First-principles data

When PtSc6Cl10 (P-1) is calculated with r²SCAN+rVV10, the cell volume is 397.0 Å³ and the number of formula units Z is 1.
When Mg7NiO8 (P4/nmm) is calculated with r²SCAN+U, the unit-cell volume (Z = 2) is 297.0 Å³.
We ran DFT-r2SCAN on Zn4Ge4TeSe3 (P3m1) and found that its cell volume is 244.0 Å³ and its number of formula units Z is 1.
We ran DFT-PBEsol on Ba2Ta2O7 (C2/m) and found that its unit cell volume is 441.5 Å³, its number of atoms in the cell is 22 and its volume per atom is 20.07 Å³.
When NaCu2VTe4 (P-42m) is calculated with SCAN, the unit-cell volume (Z = 1) is 252.7 Å³.
When CsSnIBr2 (P4/mmm) is calculated with PET-OMat-S (machine-learned potential), the volume of the unit cell (5 atoms) is 219.9 Å³.
When Ga3AlP2Sb2 (Amm2) is calculated with DFT-r2SCAN, the unit cell volume is 390.4 Å³ and the number of formula units Z is 2.
We ran DFT-r2SCAN on CoPdSbAs (Pmm2) and found that its cell volume (Z = 2) is 136.0 Å³ and its volume per atom is 17.00 Å³.
When vacancy-ordered double perovskite rubidium hexabromopalladate(IV) is calculated with DFT-r2SCAN, the cell volume V (36 atoms) is 1149 Å³.
We ran DFT-r2SCAN on LaZnSi (Cmcm) and found that its unit cell volume (12 atoms) is 270.3 Å³.
We ran r²SCAN+rVV10 on W23Sn3Bi3 (P4mm) and found that its cell volume is 544.3 Å³, its number of atoms in the cell is 29 and its volume per atom is 18.77 Å³.
When Cs10Hf5O2F30 (C2/m) is calculated with r²SCAN+rVV10, the unit cell volume is 1745 Å³ and the number of atoms in the cell is 94.
We ran DFT-r2SCAN on L12 LaPb3 and found that its conventional cell volume (Z = 1) is 121.1 Å³.
When SrSn5Te6 (C2/m) is calculated with DFT-HSE06, the volume of the conventional unit cell is 796.9 Å³ and the number of formula units Z is 2.
When AgF (argentous fluoride) (P63/mmc) is calculated with DFT-PBEsol, the volume of the conventional unit cell is 54.48 Å³ and the number of atoms in the cell is 4.
We ran MACE-MPA-0 (machine-learned potential) on Cd7S2Se2Te3 (R-3m) and found that its conventional cell volume (hexagonal axes) is 1050 Å³ and its number of formula units Z is 3.
When MgIn2Ti(BO3)4 (R-3) is calculated with DFT-HSE06, the volume of the conventional unit cell (hexagonal axes) is 589.8 Å³ and the number of atoms in the cell is 60.
When anti-CdI2-type dititanium monoxide (P-3m1) is calculated with HSE12s, the conventional cell volume (3 atoms) is 35.40 Å³ and the volume per atom is 11.80 Å³.
We ran SevenNet-l3i5 (machine-learned potential) on chalcopyrite cadmium germanium diphosphide and found that its unit cell volume (Z = 4) is 370.8 Å³.
We ran SevenNet-l3i5 (machine-learned potential) on keatite (silicon(IV) oxide) and found that its unit cell volume (Z = 12) is 523.8 Å³.
When ReSTe (F-43m) is calculated with optB88-vdW, the cell volume V is 1065 Å³ and the number of atoms in the cell is 48.
When Nb2TiMo3 (Cmm2) is calculated with DFT-r2SCAN, the cell volume (12 atoms) is 198.2 Å³.
We ran PET-OMat-S (machine-learned potential) on Fe (elemental iron) (Fm-3m) and found that its unit cell volume (4 atoms) is 41.30 Å³.
We ran HSE06+D3 on ZrSn2S4Se2 (Cm) and found that its unit-cell volume is 445.5 Å³ and its number of atoms in the cell is 18.